- Al2Ge4O11 in P-1, No. 2: PET-OMat-S+D3(BJ) (machine-learned potential) unit-cell volume 237.2 Å³, number of atoms in the cell 17